Computed values

formula	space group	system	theory	remark	static dielectric constant
K3AuO	Pm-3m	-	r2SCAN and r2SCAN+rVV10	-	12.3
SnSbF5	Cc	-	r2SCAN	-	23.9
NaLaSe2	No. 166	-	r2SCAN	-	13.9
CsAg3Se2	P-3m1	-	PBEsol	-	7.3
Na5Sm4Si4O16F	No. 82	-	r2SCAN	-	11.8
Rb2Ba6Sb5HO	I4/mcm	-	r2SCAN and r2SCAN+rVV10	-	14.5
Sm(HCO2)3	No. 160	-	r2SCAN	-	6.9
Ba2CN2Br2	No. 12	-1.5% biaxial strain in the (001) plane, other dimensions held	r2SCAN	-	7.3
CdSiS3	No. 148	-	r2SCAN+D3(BJ)-ATM	-	17.6
Cd2Si2P3Sb	No. 5	-	PBEsol	doubtful	15.2
Mg2ZrSO3	No. 8	-	r2SCAN	-	17.8
ordered Mg0.5Zn0.5S	No. 33	-	r2SCAN	-	7.4